formula & symmetry & system & functional & result \\
\hline
CaO2 & I4/mmm & (001) surface & r2SCAN+rVV10 & E_surf 0.36 J m⁻² \\
orthorhombic ZrBa2OSe3 & Immm, No. 71 & - & r2SCAN+rVV10 & energy above the ground-state hull 98 meV per atom; cohesive energy of the solid 5.51 eV per atom; D_calc 5.52 g/cm3 \\
monoclinic ZnCuNi3La & P2/m, No. 10 & - & r2SCAN & σ_abs/V for a small spherical nanoparticle in water at λ = 400–700 nm 18 μm²/μm³; σ_abs/V for a small spherical nanoparticle in water at λ = 700–1350 nm 4.0 μm²/μm³ \\
AgScSnS4 & Imma & (011) surface, ending in half a plane of Sn over Ag & r2SCAN & E_surf 0.56 J m⁻² \\